Within rev-vdW-DF2, VSn₂Se₆ (C2/m) (remark: another spin order may be lower) is found to have a magnetic moment of 0.69 μB per formula unit.

Within HSE06, ScPt₂Co (P4/mmm) (remark: other calculations of this phase find no net moment) is found to have a magnetic moment of 1.88 μB per formula unit.

Within r2SCAN+U, Cu2Ni2O5 (P3m1) is found to have a magnetic moment of 1.7 μB per formula unit.

NaSrHgBi (F4̄3m) was studied in r2SCAN+rVV10, where its magnetic moment equals 0.00 μB per formula unit.